DFT results

La3AsO6 (Cmc21) / r2SCAN shifted to the HSE06 gap / a-axis refractive index at 589 nm: 2.04 / n (E ∥ b, λ = 589 nm): 2.04 / refractive index n_c at 589 nm: 1.98
pyrochlore yttrium pyrogermanate, Al incorporated on the Ge sublattice / r2SCAN with HSE06 band edges (remark: further charges may be stable) / acceptor ionization energy (0/-1): 0.98 eV / E_CBM - E(0/-1): 4.21 eV
In9Co2 (P21/c) / r2SCAN / ħω_p: 2.84 eV / √⟨v_F²⟩: 4.19 ×10⁵ m/s / figure of merit ρ_0λ: 28.0 ×10⁻¹⁶ Ω m² / ω_p,min: 2.26 eV / ħω_p (max): 3.24 eV / ρλ product along the best axis: 22.6 ×10⁻¹⁶ Ω m²
RhAsTe (P213) / r2SCAN / arithmetic mean of the Voigt and Reuss shear moduli: 84.33 GPa / VRH Young's modulus: 207.8 GPa / elastic constant C11: 275.8 GPa / elastic constant C12: 55.68 GPa / elastic constant C44: 70.50 GPa
barium metatantalate (Pbam) / r2SCAN / percent expansion of the a axis for 1% volume expansion: 0.12 / percent change in lattice parameter b per 1% change in volume: 0.70 / Δc/c_0 in percent at a ΔV/V_0 of 1%: 0.18
Cu4SrP2 (P42/mnm) / r2SCAN / real part of the relative permittivity at 633 nm: 8.3 / imaginary relative permittivity (2nk) at 633 nm: 18
LiBaScF6 (P-31c) / r2SCAN / modulus of the barium nuclear quadrupole coupling e²Qq/h: 39.0 MHz / highest ν_NQR(Ba): 19.5 MHz / V_zz at the Sc nucleus: 0.23 ×10²¹ V/m² / asymmetry parameter η of the Sc EFG tensor: 0.00 / modulus of the scandium nuclear quadrupole coupling e²Qq/h: 1.24 MHz / highest ν_NQR(Sc): 0.266 MHz
GaAu4Sr (Cmcm) / r2SCAN / modulus of the gallium nuclear quadrupole coupling e²Qq/h: 24.3 MHz / highest ν_NQR(Ga): 12.9 MHz
MnCu3O6 (P21/c) / r2SCAN+U / elastic tensor component C44: 46.7 GPa / elastic tensor component C55: 81.9 GPa / elastic tensor component C66: 84.9 GPa / elastic tensor component C15: 19.9 GPa / elastic tensor component C25: 6.7 GPa / elastic tensor component C35: 18.4 GPa
CuPtNb, (11-20) surface slab, about 9 Å thick, with Li for the outermost Cu / r2SCAN / computed E_gap: 0.0 eV
AgCuCl6 (R-3) / r2SCAN / E_f: -0.3 eV per atom
AlHSe (Pnnm) / r2SCAN+rVV10 / effective mass of electrons: 0.70 m_e